| formula | method | result |
|---|---|---|
| VB2 (10-11)/Nb4O5 (100) | r²SCAN+rVV10 | work per unit area to separate the interface into two free surfaces 3.33 J m-2; shortest interatomic distance across the interface 2.05 Å; work function of VB2 minus that of Nb4O5 0.50 eV |
| Ba2ZnSb2 (110)/Ca3BN3 (100) | r²SCAN+rVV10 | work per unit area to separate the interface into two free surfaces 0.771 J m-2; shortest interatomic distance across the interface 2.59 Å; interfacial dipole 0.729 eV |
| t-ZrO2 (101)/Y3TaO7 (110) | r²SCAN+rVV10 | work per unit area to separate the interface into two free surfaces 3.14 J m-2; shortest interatomic distance across the interface 2.01 Å; interfacial dipole 0.411 eV |
| Ge2Sb2Te5 (0001)/tetragonal BaTiO3 (110) | r²SCAN+rVV10 | work per unit area to separate the interface into two free surfaces 0.322 J m-2; shortest interatomic distance across the interface 2.81 Å; interfacial dipole 0.0528 eV |
| TiO (201)/AuSn (10-10) | r²SCAN+rVV10 | work per unit area to separate the interface into two free surfaces 1.97 J m-2; shortest interatomic distance across the interface 2.61 Å; work function of TiO minus that of AuSn -1.30 eV |
| P-3m1 Sb2Te(0001) on Cmcm SrSn(010) | r²SCAN+rVV10 | work per unit area to separate the interface into two free surfaces 0.87 J m-2; shortest interatomic distance across the interface 3.19 Å; work function of Sb2Te minus that of SrSn 2.70 eV |
| TaBO4 (110)/SnSe (010) [Cmcm] | r²SCAN+rVV10 | work per unit area to separate the interface into two free surfaces 0.0802 J m-2; shortest interatomic distance across the interface 2.92 Å; interfacial dipole 0.628 eV |
| ScPO4 (100)/cubic GeTe (110) | r²SCAN+rVV10 | work per unit area to separate the interface into two free surfaces 0.54 J m-2; shortest interatomic distance across the interface 2.30 Å; interfacial dipole 0.12 eV |